DFT results

| crystal | space group | method | remark | result |
|---|---|---|---|---|
| CrCl2I | Cmcm | r2SCAN+rVV10 | not the ground state | volume of the conventional unit cell 453.7 Å³; number of atoms in the cell 16; volume per atom 28.36 Å³ |
| In<sub>2</sub>Sc<sub>3</sub>N<sub>5</sub> | I4/mmm, #139 | PW91 | - | volume of the conventional unit cell 244.5 Å³; number of atoms in the cell 20; volume per atom 12.22 Å³ |
| SnZn<sub>2</sub>SiAs<sub>4</sub> | I-42m, #121 | HISS | - | volume of the conventional unit cell 367.9 Å³; number of formula units Z 2; volume per atom 22.99 Å³ |
| GaMoNbTi | Cmm2, #35 | HSE03 | - | volume of the conventional unit cell 128.6 Å³; number of formula units Z 2 |